DFT results

compound  symmetry  theory  unit-cell volume [Å³]  number of formula units Z
CuHf2As3  P-4m2  N12  102.2  1